[DFT (PBEsol)] Cu3Ga2Sn in Amm2, #38: unit cell volume = 182.2 Å³, number of formula units Z = 2
[DFT (PBEsol)] YMn2Ge2 in I4/mmm: unit cell volume = 161.0 Å³, number of atoms in the cell = 10
[r2SCAN+U] Mn12O7F17 in P1, #1: unit cell volume = 420.8 Å³, number of formula units Z = 1
[r2SCAN meta-GGA] CaAgGa3 in Cmcm, #63: unit cell volume (Z = 4) = 401.0 Å³, volume per atom = 20.05 Å³
[HSE06 hybrid DFT] RbClO4 in F-43m, #216: unit cell volume (24 atoms) = 466.6 Å³
[DFT (PBEsol)] Cu3AgGa4O8 in R-3m, #166: unit cell volume (hexagonal axes) = 535.2 Å³, number of formula units Z = 3
[r2SCAN meta-GGA] A15 Ta: unit cell volume = 148.0 Å³, number of atoms in the cell = 8
[SCAN+rVV10] TiMoSi4 in P4/mmm: unit cell volume = 81.77 Å³, number of atoms in the cell = 6